Calculated properties

S<sub>4</sub>SnZr [Pmn2<sub>1</sub>, orthorhombic] by r2SCAN+rVV10 -> shear modulus 20.1 GPa, Young's modulus 50.5 GPa, Poisson ratio 0.26, density 4.02 g/cm³, hydrostatic bulk modulus 26.4 GPa, universal anisotropy index 5.0
CoO<sub>5</sub>S [C2/c, monoclinic] by DFT-HSE06 -> sizes of the largest moments within atomic spheres (Co) 2.32 μB
C<sub>6</sub>Nb<sub>2</sub>Ta<sub>3</sub>V(010) slab [C2/m, monoclinic], 9.3 Å film by DFT-r2SCAN -> density of states within about 0.2 eV of the Fermi level 0.378 states/eV per atom
TaZr<sub>2</sub> [Cm, monoclinic] by DFT-r2SCAN -> computed band gap with spin-orbit coupling 0.00 eV